Computed values

Ag2GaAlS4 (space group Fmm2) was studied in PET-MAD-S 1.6 (machine-learned potential), where its cell volume (32 atoms) equals 682.0 Å³.
Within LDA, BaSiF6 (space group R-3m) is found to have a cell volume (hexagonal axes, Z = 3) of 296.0 Å³.
Within r2SCAN+rVV10, Bi₄Cr₂Sn (space group #127) is found to have a cell volume of 719.3 Å³ and a number of formula units Z of 4.
At₂CY₂ (space group #164) was studied in r2SCAN+D3(BJ), where its cell volume equals 141.6 Å³, its number of formula units Z equals 1 and its volume per atom equals 28.33 Å³.
Within r2SCAN, Zn2Si2AsP3 (space group C2) is found to have a cell volume of 312.2 Å³ and a number of atoms in the cell of 16.
Within MACE-MPA-0 (machine-learned potential), FeGaHfIr (space group #216) is found to have a cell volume (Z = 4) of 239.1 Å³ and a volume per atom of 14.94 Å³.
Within PBEsol, InZr (space group #221) is found to have a cell volume of 43.05 Å³ and a number of atoms in the cell of 2.
Within r2SCAN, Sn3Si7 (space group Imm2) is found to have a cell volume of 481.5 Å³ and a number of formula units Z of 2.